First-principles data

Q: What does DFT-r2SCAN give for Dy5Ru19P12 [P-62m]?
A: The states at the Fermi level per eV per atom of its element (Dy 5d) is 0.35, the states at the Fermi level per eV per atom of its element (Ru 4d) is 0.57 and the states at the Fermi level per eV per atom of its element (P 3p) is 0.12.

Task: estimate the DFT-r2SCAN result for Sr3Ir3Zn [Cmcm].
Answer: states at the Fermi level per eV per atom of its element (Sr 4d) 0.21, states at the Fermi level per eV per atom of its element (Ir 5d) 0.80 and states at the Fermi level per eV per atom of its element (Zn 3d) 0.019